Calculated properties

compound  symmetry  functional  result
Cd2SeO  P-4m2  PBEsol+D3  cell volume (4 atoms) 82.46 Å³; volume per atom 20.62 Å³
CsTbCdTe₃  Cmcm, No. 63  r²SCAN+rVV10  volume of the conventional unit cell (Z = 4) 887.3 Å³
ordered In₀.₅Ga₀.₅S₀.₅Se₀.₅  P6̄m2, No. 187  SevenNet-l3i5+D3(BJ) (machine-learned potential)  conventional cell volume 205.3 Å³; number of atoms in the cell 8; volume per atom 25.66 Å³
BaCa₂Rh  Cmcm, No. 63  DFT-r2SCAN  unit cell volume (Z = 4) 547.4 Å³